We ran r2SCAN meta-GGA on Fe8Al4C (space group Pmm2, #25) and found that its iron 3d occupation number per atom is 6.8, its barycentre of the filled part of the Fe 3d band referenced to the Fermi energy is -2.78 eV, its aluminum 3p occupation number per atom is 2.6, its barycentre of the filled part of the Al 3p band referenced to the Fermi energy is -4.11 eV, its carbon 2p occupation number per atom is 3.6 and its barycentre of the filled part of the C 2p band referenced to the Fermi energy is -5.55 eV.